At the r2SCAN+U level, MgMoF6 (R-3) shows a square root of the per-axis mean-square displacement (MSD) of Mg at 0 K of 0.052 Å, a square root of the per-axis mean-square displacement (MSD) of Mo at 0 K of 0.036 Å and a square root of the per-axis mean-square displacement (MSD) of F at 0 K of 0.067 Å.